{"formula": "TlLiCsSb", "sg": "R3m", "xc": "r²SCAN+rVV10", "energy above hull [meV/atom]": 15, "cohesive energy [eV/atom]": 2.39, "density [g/cm³]": 5.49, "formation energy with spin-orbit coupling [eV/atom]": -0.501}
{"formula": "CuYPbSe2S", "sg": "Cmcm", "xc": "r2SCAN", "energy above hull [meV/atom]": 12, "cohesive energy [eV/atom]": 4.37, "density [g/cm³]": 6.58, "formation energy with spin-orbit coupling [eV/atom]": -1.186}
{"formula": "calcite-type YbBO3", "xc": "r2SCAN", "energy above hull [meV/atom]": 35, "cohesive energy [eV/atom]": 6.46, "density [g/cm³]": 6.75, "formation energy with spin-orbit coupling [eV/atom]": -3.139}
{"formula": "SmPm5N6", "sg": "C2/m", "xc": "r2SCAN", "remark": "4f levels left out", "energy above hull [meV/atom]": 0.0, "density [g/cm³]": 8.03}
{"formula": "FeThBr6", "sg": "C2/c", "xc": "r²SCAN+U+rVV10", "energy above hull [meV/atom]": 51, "density [g/cm³]": 4.90, "formation energy with spin-orbit coupling [eV/atom]": -1.497}
{"formula": "pyrochlore Sn2Er2O7", "xc": "r2SCAN", "remark": "4f levels left out", "energy above hull [meV/atom]": 0.0, "density [g/cm³]": 8.25, "formation energy with spin-orbit coupling [eV/atom]": -2.862}
{"formula": "BiAgSr2", "sg": "Fm-3m", "xc": "r²SCAN+rVV10", "energy above hull [meV/atom]": 78, "cohesive energy [eV/atom]": 3.12, "density [g/cm³]": 6.44, "formation energy with spin-orbit coupling [eV/atom]": -0.713}
{"formula": "CdGeI4", "sg": "C2/m", "xc": "r²SCAN+rVV10", "energy above hull [meV/atom]": 5, "cohesive energy [eV/atom]": 2.37, "density [g/cm³]": 5.37, "formation energy with spin-orbit coupling [eV/atom]": -0.490}
{"formula": "Ag2Sc2HfS6", "sg": "P-31m", "xc": "r2SCAN", "energy above hull [meV/atom]": 20, "cohesive energy [eV/atom]": 4.98, "density [g/cm³]": 4.98, "formation energy with spin-orbit coupling [eV/atom]": -1.529}
{"formula": "Ag2YGdSe4", "sg": "Cmm2", "xc": "r2SCAN", "energy above hull [meV/atom]": 0.0, "cohesive energy [eV/atom]": 4.42, "density [g/cm³]": 6.49}
{"formula": "Ba2(Se2O5)(SeO3)", "sg": "P-1", "xc": "r2SCAN", "energy above hull [meV/atom]": 31, "cohesive energy [eV/atom]": 4.39, "density [g/cm³]": 4.25}
{"formula": "VCdSbO6", "sg": "P-31c", "xc": "r2SCAN", "energy above hull [meV/atom]": 87, "cohesive energy [eV/atom]": 4.65, "density [g/cm³]": 5.83, "formation energy with spin-orbit coupling [eV/atom]": -1.831}